Simulation summary

PBEsol predicts that monoclinic Al5InP6 [Cm] has a cell volume V (Z = 2) of 509.4 Å³.
PET-OMat-S (machine-learned potential) gives tetragonal Ba2Fe2OS2F2 [I4/mmm] a conventional cell volume of 342.1 Å³, a number of formula units Z of 2 and a volume per atom of 19.01 Å³.
PET-OMat-S (machine-learned potential) predicts that cubic double perovskite Sr2AlTaO6 has a volume of the conventional unit cell (Z = 4) of 485.8 Å³.
PET-OMat-S (machine-learned potential) predicts that rhombohedral AgNCO [R3m] has a volume of the conventional unit cell (hexagonal axes, 12 atoms) of 191.6 Å³ and a volume per atom of 15.97 Å³.
r2SCAN gives tetragonal ThCuPO [P4/nmm] a volume of the unit cell of 125.9 Å³, a number of formula units Z of 2 and a volume per atom of 15.73 Å³.
r²SCAN+rVV10 predicts that trigonal Mg2Sc2Se5 [P-3m1] has a volume of the unit cell (Z = 1) of 207.6 Å³ and a volume per atom of 23.07 Å³.
r2SCAN predicts that trigonal Ba3Bi2ZrO9 [P3c1] has a volume of the unit cell of 480.0 Å³ and a number of atoms in the cell of 30.
r2SCAN predicts that hexagonal CeNi2Zn [P63/mmc] has a unit-cell volume of 371.0 Å³ and a number of formula units Z of 6.
r2SCAN predicts that monoclinic In2AlGa3P4Sb2 [Cm] has a unit cell volume of 598.4 Å³, a number of formula units Z of 2 and a volume per atom of 24.93 Å³.
r2SCAN gives hexagonal LaO(NO3) [P-62c] a cell volume (36 atoms) of 465.5 Å³.
r²SCAN+rVV10 gives monoclinic Ge2As2Te [Cc] a volume of the unit cell (20 atoms) of 515.0 Å³.
r2SCAN gives cubic Ba3La2Si3O12 [Ia-3d] a cell volume (160 atoms) of 2467 Å³ and a volume per atom of 15.42 Å³.
r2SCAN gives trigonal CaAg2Te2 [P-3m1] a unit cell volume (Z = 1) of 138.0 Å³.
PET-OMat-S (machine-learned potential) predicts that tetragonal Ge3SSe2 [I4/mmm] has a unit cell volume of 263.0 Å³ and a number of atoms in the cell of 12.
r²SCAN+D3(BJ) predicts that monoclinic Au2ClF3 [C2] has a unit cell volume of 206.6 Å³ and a number of formula units Z of 2.
PET-OMAD-S (machine-learned potential) gives orthorhombic CaRhZn [Pnma] a volume of the conventional unit cell of 222.9 Å³ and a number of formula units Z of 4.
r2SCAN gives Pt4GeSi3 [R3m] a cell volume (hexagonal axes) of 364.9 Å³, a number of formula units Z of 3 and a volume per atom of 15.20 Å³.
PBEsol predicts that cubic ZrIr2 [Fd-3m] has a cell volume V (24 atoms) of 397.1 Å³.
PBEsol gives monoclinic Al2TeSSe [Cc] a unit cell volume (Z = 4) of 558.0 Å³.
LDA gives SrAg3 [P63/mmc] a cell volume of 179.0 Å³ and a number of formula units Z of 2.
PBE gives AlGa2N3 [Cm] a conventional cell volume of 275.6 Å³, a number of atoms in the cell of 24 and a volume per atom of 11.49 Å³.
PET-OMat-S (machine-learned potential) predicts that hexagonal PtRh5 [P-62m] has a unit-cell volume (Z = 1) of 86.23 Å³ and a volume per atom of 14.37 Å³.
PET-MAD-S 1.6 (machine-learned potential) gives GaSb a unit cell volume (8 atoms) of 231.3 Å³.
r2SCAN predicts that orthorhombic Ho2GaSe [Cmcm] has a volume of the unit cell of 371.0 Å³ and a number of atoms in the cell of 16.
PBE0 predicts that triclinic FeGa8Si7O28 [P1] has a volume of the conventional unit cell of 492.8 Å³ and a number of atoms in the cell of 44.
HSE06 predicts that tetragonal CaRhP [I41md] has a cell volume V of 227.6 Å³ and a number of formula units Z of 4.
r2SCAN predicts that tetragonal TiPd7Pb2 [I4/mmm] has a volume of the conventional unit cell (Z = 2) of 344.0 Å³ and a volume per atom of 17.20 Å³.
revPBE gives Ruddlesden–Popper Sr3Ti2O7 [I4/mmm] a unit cell volume of 323.5 Å³ and a number of formula units Z of 2.
PBEsol predicts that monoclinic FePd2Ni [P2/m] has a cell volume of 51.94 Å³ and a number of formula units Z of 1.
HSE06+D3 gives monoclinic PdPtI4 [P21] a unit cell volume of 365.6 Å³ and a number of atoms in the cell of 12.
r²SCAN+rVV10 predicts that orthorhombic SrMgF4 [Cmc21] has a cell volume (24 atoms) of 312.7 Å³.
HSE06 predicts that hexagonal OsB has a conventional cell volume of 20.34 Å³ and a number of formula units Z of 1.